intermetallic Y3Mg2In (P-3m1) by DFT-r2SCAN → shear modulus μ 31.6 GPa, E 78.7 GPa, Poisson's ratio σ 0.24, mass per unit volume 4.40 g/cm3, bulk modulus 51.2 GPa, universal elastic anisotropy (AU) 2.4
nickel oxide (Ni7O8) (Cmmm) by r2SCAN+U → shear modulus μ 88 GPa, E 227 GPa
KNbSi2O7 (P4bm) by DFT-r2SCAN → shear modulus μ 59.0 GPa, E 150 GPa, Poisson's ratio σ 0.27, mass per unit volume 3.19 g/cm3, bulk modulus 94.4 GPa, universal elastic anisotropy (AU) 0.81
MoTeSe (P-6m2) by r2SCAN+rVV10 → shear modulus μ 32.5 GPa, E 78.6 GPa, Poisson's ratio σ 0.21, mass per unit volume 7.28 g/cm3, bulk modulus 36.5 GPa, universal elastic anisotropy (AU) 2.8
CaCoF5 (C2/m) by r2SCAN+U → shear modulus μ 29.4 GPa, E 72.9 GPa, Poisson's ratio σ 0.24, mass per unit volume 3.17 g/cm3, bulk modulus 37.8 GPa, universal elastic anisotropy (AU) 7.2
cobalt niobium telluride (CoNbTe2) (P21/c) by r2SCAN+rVV10 → shear modulus μ 19.0 GPa, E 49.7 GPa, Poisson's ratio σ 0.30, mass per unit volume 7.42 g/cm3, bulk modulus 35.3 GPa, universal elastic anisotropy (AU) 6.8
NaLaPdO3 (C2/m) by DFT-r2SCAN → shear modulus μ 38 GPa, E 100 GPa
niobium germanide (Nb3Ge2) (P4/mbm) by DFT-r2SCAN → shear modulus μ 97.2 GPa, E 249 GPa, Poisson's ratio σ 0.28, mass per unit volume 8.42 g/cm3, bulk modulus 187 GPa, universal elastic anisotropy (AU) 0.18
intermetallic Zr2Co2In (Cmmm) by DFT-r2SCAN → shear modulus μ 55.7 GPa, E 144 GPa, Poisson's ratio σ 0.29, mass per unit volume 7.78 g/cm3, bulk modulus 115 GPa, universal elastic anisotropy (AU) 0.85
intermetallic MgZrGa2 (P4/mmm) by DFT-r2SCAN → shear modulus μ 66.2 GPa, E 160 GPa, Poisson's ratio σ 0.21, mass per unit volume 5.93 g/cm3, bulk modulus 92.3 GPa, universal elastic anisotropy (AU) 0.04
Sr2MgAg4Zn3 (P-4m2) by DFT-r2SCAN → shear modulus μ 14.5 GPa, E 39.9 GPa, Poisson's ratio σ 0.38, mass per unit volume 6.15 g/cm3, bulk modulus 52.5 GPa, universal elastic anisotropy (AU) 0.99
La3HgO (Pm-3m) by DFT-r2SCAN → shear modulus μ 35 GPa, E 91 GPa
Cu4Si (I4/m) by DFT-r2SCAN → shear modulus μ 60.7 GPa, E 162 GPa, Poisson's ratio σ 0.34, mass per unit volume 8.11 g/cm3, bulk modulus 165 GPa, universal elastic anisotropy (AU) 1.3; vs experiment: Cu4Si (phase not stated): density 7.53 g/cm³
AuSe2O5 (C2/c) by r2SCAN+rVV10 → shear modulus μ 15.8 GPa, E 39.8 GPa, Poisson's ratio σ 0.26, mass per unit volume 6.05 g/cm3, bulk modulus 27.9 GPa, universal elastic anisotropy (AU) 0.75
intermetallic Ca2MgPt2 (Immm) by DFT-r2SCAN → shear modulus μ 33.4 GPa, E 87.2 GPa, Poisson's ratio σ 0.31, mass per unit volume 7.47 g/cm3, bulk modulus 73.8 GPa, universal elastic anisotropy (AU) 0.25
Sb2SeS2 (C2/m) by r2SCAN+rVV10 → shear modulus μ 10.8 GPa, E 27.5 GPa, Poisson's ratio σ 0.28, mass per unit volume 4.84 g/cm3, bulk modulus 15.7 GPa, universal elastic anisotropy (AU) 5.3
KCa3CeV3O13 (P-1) by r2SCAN+U → shear modulus μ 37 GPa, E 97 GPa
Sc7Si2Te2 (Imm2) by DFT-r2SCAN → shear modulus μ 43 GPa, E 109 GPa
intermetallic YMg2Cu4 (I4/mmm) by DFT-r2SCAN → shear modulus μ 27.1 GPa, E 73.4 GPa, Poisson's ratio σ 0.35, mass per unit volume 5.70 g/cm3, bulk modulus 81.9 GPa, universal elastic anisotropy (AU) 1.4
Na4Au2O (I4/mmm) by DFT-r2SCAN → shear modulus μ 23 GPa, E 59 GPa
C3H3CuN2 (P21/c) by r2SCAN+rVV10 → shear modulus μ 3.8 GPa, E 10.4 GPa, Poisson's ratio σ 0.39, mass per unit volume 1.96 g/cm3, bulk modulus 12.3 GPa, universal elastic anisotropy (AU) 14
yttrium scandium oxide (YSc7O8) (Fm-3m) by DFT-r2SCAN → shear modulus μ 104 GPa, E 264 GPa
chalconatronite (Na2Cu(CO3)2·3H2O) by r2SCAN+rVV10 → shear modulus μ 13.9 GPa, E 37.1 GPa, Poisson's ratio σ 0.34, mass per unit volume 2.41 g/cm3, bulk modulus 37.6 GPa, universal elastic anisotropy (AU) 0.90; vs experiment: density 2.27 g/cm³ (chalconatronite)
Ba5Y8Mn4O21 (I4/m) by DFT-r2SCAN → shear modulus μ 60 GPa, E 156 GPa
CsB5O8 (Pnma) by DFT-r2SCAN → shear modulus μ 39.3 GPa, E 93.7 GPa, Poisson's ratio σ 0.19, mass per unit volume 3.27 g/cm3, bulk modulus 33.8 GPa, universal elastic anisotropy (AU) 3.8
zinc phosphide (Zn7P10) (Fdd2) by DFT-r2SCAN → shear modulus μ 47.4 GPa, E 118 GPa, Poisson's ratio σ 0.24, mass per unit volume 4.17 g/cm3, bulk modulus 75.2 GPa, universal elastic anisotropy (AU) 0.45
lanthanum copper aluminum silicide (LaCuAl2Si) (I4mm) by DFT-r2SCAN → shear modulus μ 61.9 GPa, E 152 GPa, Poisson's ratio σ 0.23, mass per unit volume 5.07 g/cm3, bulk modulus 94.2 GPa, universal elastic anisotropy (AU) 0.27
intermetallic MoRu7 (P-6m2) by DFT-r2SCAN → shear modulus μ 196 GPa, E 490 GPa
C21H30AuF6Sb (R3) by r2SCAN+rVV10 → shear modulus μ 3.6 GPa, E 10.1 GPa, Poisson's ratio σ 0.38, mass per unit volume 2.35 g/cm3, bulk modulus 14.2 GPa, universal elastic anisotropy (AU) 4.5
BaMg2P2 (P-3m1) by DFT-r2SCAN → shear modulus μ 41 GPa, E 98 GPa
ScCuZnIn (F-43m) by DFT-r2SCAN → shear modulus μ 46.1 GPa, E 119 GPa, Poisson's ratio σ 0.29, mass per unit volume 7.10 g/cm3, bulk modulus 96.2 GPa, universal elastic anisotropy (AU) 1.3
ZrMoMn (Imma) by DFT-r2SCAN → shear modulus μ 66 GPa, E 172 GPa